First-principles data

| compound | symmetry | case | method | result | experiment |
|---|---|---|---|---|---|
| Cd$_2$Zn$_2$Te$_3$Se | No. 5 | at 300 K | r2SCAN+rVV10 | κ$_{ph}$ 4.6 W m⁻¹ K⁻¹; lattice thermal conductivity κ$_{pure}$ of isotopically pure material 4.7 W m⁻¹ K⁻¹; polycrystalline lattice thermal conductivity (100 nm grain size) 2.3 W m⁻¹ K⁻¹; lattice thermal diffusivity 3.4 mm²/s; heat capacity at constant volume (C$_v$) 1.35 MJ/(m³ K); heat-capacity-weighted anharmonic linewidth (% of frequency) 1.6 | - |
| Ca2CdTeO6 | P21/c | at 300 K | r2SCAN meta-GGA | κ$_{ph}$ 2.4 W m⁻¹ K⁻¹; lattice thermal conductivity κ$_{pure}$ of isotopically pure material 2.5 W m⁻¹ K⁻¹; polycrystalline lattice thermal conductivity (100 nm grain size) 2.0 W m⁻¹ K⁻¹; lattice thermal diffusivity 0.96 mm²/s; heat capacity at constant volume (C$_v$) 2.55 MJ/(m³ K); heat-capacity-weighted anharmonic linewidth (% of frequency) 3.7 | - |
| 1T-ZrS$_2$ | - | at 300 K | r2SCAN+rVV10 | a-axis phonon thermal conductivity κ$_{ph}$ 17 W m⁻¹ K⁻¹; lattice thermal conductivity along the b axis 17 W m⁻¹ K⁻¹; lattice thermal conductivity along the c axis 3.5 W m⁻¹ K⁻¹ | thermal conductivity = 2.22 W/(m K) |
| bismuth chromium selenide (BiCrSe$_3$) | No. 11 | at 600 K | r2SCAN+rVV10 | κ$_{ph}$ 2.2 W m⁻¹ K⁻¹; lattice thermal conductivity κ$_{pure}$ of isotopically pure material 2.2 W m⁻¹ K⁻¹; polycrystalline lattice thermal conductivity (100 nm grain size) 1.4 W m⁻¹ K⁻¹; lattice thermal diffusivity 1.3 mm²/s; heat capacity at constant volume (C$_v$) 1.64 MJ/(m³ K); heat-capacity-weighted anharmonic linewidth (% of frequency) 2.6 | - |
| CuCr(PO$_4$)$_2$ | No. 11 | at 300 K | r2SCAN+U | a-axis phonon thermal conductivity κ$_{ph}$ 7.9 W m⁻¹ K⁻¹; lattice thermal conductivity along the b axis 8.3 W m⁻¹ K⁻¹; lattice thermal conductivity along the c axis 8.2 W m⁻¹ K⁻¹ | - |
| Li$_2$Ni$_3$AsO$_8$ | No. 148 | at 300 K | r2SCAN+U | κ$_{ph}$ 23 W m⁻¹ K⁻¹; lattice thermal conductivity κ$_{pure}$ of isotopically pure material 23 W m⁻¹ K⁻¹; polycrystalline lattice thermal conductivity (100 nm grain size) 12 W m⁻¹ K⁻¹; lattice thermal diffusivity 7.4 mm²/s; heat capacity at constant volume (C$_v$) 3.04 MJ/(m³ K); heat-capacity-weighted anharmonic linewidth (% of frequency) 0.69 | - |
| yttrium chloride (Y$_2$Cl$_3$) | No. 12 | at 300 K | r2SCAN+rVV10 | a-axis phonon thermal conductivity κ$_{ph}$ 2.3 W m⁻¹ K⁻¹; lattice thermal conductivity along the b axis 6.3 W m⁻¹ K⁻¹; lattice thermal conductivity along the c axis 2.6 W m⁻¹ K⁻¹ | - |
| Ge$_3$O$_4$ | No. 135 | at 600 K | r2SCAN meta-GGA | κ$_{ph}$ 4.7 W m⁻¹ K⁻¹; lattice thermal conductivity κ$_{pure}$ of isotopically pure material 4.7 W m⁻¹ K⁻¹; polycrystalline lattice thermal conductivity (100 nm grain size) 3.4 W m⁻¹ K⁻¹; lattice thermal diffusivity 1.6 mm²/s; heat capacity at constant volume (C$_v$) 2.96 MJ/(m³ K); heat-capacity-weighted anharmonic linewidth (% of frequency) 4.3 | - |
| yttrium molybdenum nitride (YMoN$_3$) | No. 15 | at 600 K | r2SCAN meta-GGA | a-axis phonon thermal conductivity κ$_{ph}$ 2.7 W m⁻¹ K⁻¹; lattice thermal conductivity along the b axis 2.3 W m⁻¹ K⁻¹; lattice thermal conductivity along the c axis 4.4 W m⁻¹ K⁻¹ | - |
| Tl$_2$CdGeTe$_4$ | No. 121 | at 300 K | r2SCAN+rVV10 | a-axis phonon thermal conductivity κ$_{ph}$ 0.25 W m⁻¹ K⁻¹; lattice thermal conductivity along the b axis 0.25 W m⁻¹ K⁻¹; lattice thermal conductivity along the c axis 0.59 W m⁻¹ K⁻¹ | - |
| layered perovskite Ca$_3$Ti$_2$O$_7$ | - | at 300 K | r2SCAN meta-GGA | κ$_{ph}$ 3.5 W m⁻¹ K⁻¹; lattice thermal conductivity κ$_{pure}$ of isotopically pure material 3.5 W m⁻¹ K⁻¹; polycrystalline lattice thermal conductivity (100 nm grain size) 3.0 W m⁻¹ K⁻¹; lattice thermal diffusivity 1.3 mm²/s; heat capacity at constant volume (C$_v$) 2.75 MJ/(m³ K); heat-capacity-weighted anharmonic linewidth (% of frequency) 3.8 | - |
| calcium gallium niobium oxide (Ca$_2$GaNbO$_6$) | No. 14 | at 600 K | r2SCAN meta-GGA | κ$_{ph}$ 3.2 W m⁻¹ K⁻¹; lattice thermal conductivity κ$_{pure}$ of isotopically pure material 3.2 W m⁻¹ K⁻¹; polycrystalline lattice thermal conductivity (100 nm grain size) 2.9 W m⁻¹ K⁻¹; lattice thermal diffusivity 0.96 mm²/s; heat capacity at constant volume (C$_v$) 3.37 MJ/(m³ K); heat-capacity-weighted anharmonic linewidth (% of frequency) 5.4 | - |
| Au3P11 | Cm | at 300 K | r2SCAN meta-GGA | a-axis phonon thermal conductivity κ$_{ph}$ 1.3 W m⁻¹ K⁻¹; lattice thermal conductivity along the b axis 0.47 W m⁻¹ K⁻¹; lattice thermal conductivity along the c axis 0.63 W m⁻¹ K⁻¹ | - |
| double half-Heusler Ti$_2$Ni$_2$InSb | - | at 600 K | r2SCAN meta-GGA | a-axis phonon thermal conductivity κ$_{ph}$ 7.0 W m⁻¹ K⁻¹; lattice thermal conductivity along the b axis 7.0 W m⁻¹ K⁻¹; lattice thermal conductivity along the c axis 6.4 W m⁻¹ K⁻¹ | - |
| BaCr$_2$(P$_2$O$_7$)$_2$ | No. 2 | at 600 K | r2SCAN+U | a-axis phonon thermal conductivity κ$_{ph}$ 2.5 W m⁻¹ K⁻¹; lattice thermal conductivity along the b axis 2.4 W m⁻¹ K⁻¹; lattice thermal conductivity along the c axis 2.5 W m⁻¹ K⁻¹ | - |
| K$_5$La$_4$Si$_4$O$_{16}$F | No. 82 | at 600 K | r2SCAN meta-GGA | κ$_{ph}$ 1.2 W m⁻¹ K⁻¹; lattice thermal conductivity κ$_{pure}$ of isotopically pure material 1.2 W m⁻¹ K⁻¹; polycrystalline lattice thermal conductivity (100 nm grain size) 1.1 W m⁻¹ K⁻¹; lattice thermal diffusivity 0.46 mm²/s; heat capacity at constant volume (C$_v$) 2.62 MJ/(m³ K); heat-capacity-weighted anharmonic linewidth (% of frequency) 5.4 | - |